Simulation summary

r²SCAN+rVV10 predicts that ordered InSe0.5S0.5 (space group #187) has a volume of the unit cell (8 atoms) of 223.0 Å³.
r²SCAN+D3(BJ) gives Ga3In3Se5Te (space group #8) a volume of the unit cell (24 atoms) of 672.4 Å³.
DFT (PBEsol) predicts that ordered VRhAs0.75P0.25 (space group #6) has a volume of the unit cell (12 atoms) of 164.5 Å³.
r2SCAN meta-GGA gives GaBa2GeN (space group #11) a volume of the unit cell (10 atoms) of 270.4 Å³.
WC predicts that intermetallic MgTaCo2 (space group #225) has a volume of the unit cell of 212.9 Å³ and a number of formula units Z of 4.
r2SCAN meta-GGA predicts that HeAl2F6 (space group #227) has a volume of the unit cell of 894.2 Å³ and a number of formula units Z of 8.
r²SCAN+rVV10 gives Bi2O6C4 (space group #12) a volume of the unit cell (Z = 2) of 305.8 Å³ and a volume per atom of 12.74 Å³.
r2SCAN meta-GGA gives intermetallic Ti4Fe (space group #87) a volume of the unit cell of 153.2 Å³ and a number of formula units Z of 2.